[r²SCAN] orthorhombic TaCd2N3 in Cmc2_1, orthorhombic: magnetic moment = 0.00 μB/formula unit
[OFR2] CoP in Pnma: magnetic moment = 0.00 μB/formula unit
[r²SCAN] orthorhombic Ni3Co13 in Amm2, orthorhombic: magnetic moment = 25.40 μB/formula unit
[PBEsol] Ti3VRh4 in I4/mmm (remark: another spin order may be lower): magnetic moment = 1.57 μB/formula unit
[r²SCAN] rhombohedral IrBa3NaO6 in R-3c, rhombohedral: magnetic moment = 0.00 μB/formula unit
[r²SCAN+rVV10] tetragonal Tc2K4NCl9 in P4/mmm, tetragonal: magnetic moment = 0.00 μB/formula unit
[r²SCAN] trigonal Ta12C7 in P31m, trigonal: magnetic moment = 0.00 μB/formula unit
[r²SCAN] cubic HgCa2Si in Fm-3m, cubic: magnetic moment = 0.00 μB/formula unit
[PBE] orthorhombic Ba3Li4Sb4 in Immm, orthorhombic: magnetic moment = 0.00 μB/formula unit
[r²SCAN] anti-CdI2-type Ti2O: magnetic moment = 0.00 μB/formula unit
[r²SCAN+U] monoclinic CoMgBaF6 in C2/c, monoclinic: magnetic moment = 3.00 μB/formula unit
[r²SCAN] tetragonal Ru2MgO6 in P4_2/mnm, tetragonal: magnetic moment = 0.00 μB/formula unit